{"compound": "CsBiO3", "space_group": "Pm-3m", "method": "PBEsol", "cell volume V (5 atoms) [Å³]": 81.82}
{"compound": "tetragonal Ga2SSe2", "space_group": "I41md", "method": "MACE-MPA-0 (machine-learned potential)", "cell volume V [Å³]": 576.8, "number of formula units Z": 4, "volume per atom [Å³]": 28.84}
{"compound": "LiMgAs", "space_group": "F-43m", "method": "PBEsol+D3", "cell volume V (12 atoms) [Å³]": 227.5}
{"compound": "tetragonal MoN3Sc", "space_group": "P4mm", "method": "PET-OMat-S (machine-learned potential)", "cell volume V (Z = 1) [Å³]": 67.16, "volume per atom [Å³]": 13.43}
{"compound": "tetragonal O4TcTi", "space_group": "P-421m", "method": "r2SCAN", "cell volume V [Å³]": 129.0, "number of atoms in the cell": 12, "volume per atom [Å³]": 10.75}
{"compound": "TlIn7(AsF6)8", "space_group": "R-3", "method": "r2SCAN", "cell volume V (hexagonal axes, Z = 3) [Å³]": 2905}
{"compound": "orthorhombic PtRu5V6", "space_group": "Cmmm", "method": "r2SCAN", "cell volume V [Å³]": 328.8, "number of formula units Z": 2}
{"compound": "CuAlSe2", "space_group": "R3m", "method": "r2SCAN", "cell volume V (hexagonal axes, Z = 3) [Å³]": 261.8, "volume per atom [Å³]": 21.82}